DFT results

## ZnBeTe2 [Pmc21]
r²SCAN and r²SCAN+rVV10 results
remark: signs depend on the cell's orientation
r33^ion: 0.23 pm/V
r23^ion: 0.16 pm/V
r51^ion: 0.08 pm/V
r42^ion: -0.03 pm/V
r13^ion: -0.04 pm/V

## Zn2SnS4 [I-42m]
r²SCAN results
remark: signs depend on the cell's orientation
r63^ion: 0.73 pm/V
r41^ion: 0.52 pm/V